Crystal, Symmetry, Theory, ω_p [eV], √⟨v_F²⟩ [×10⁵ m/s], ρ·λ [×10⁻¹⁶ Ω m²], Plasma frequency along the direction where it is lowest [eV], Maximum plasma energy ħω_p [eV], Figure of merit ρλ along the optimal transport axis [×10⁻¹⁶ Ω m²]
tetragonal La5Au2Sn, No. 140, r²SCAN, 2.12, 2.55, 30.6, 1.87, 2.23, 28.4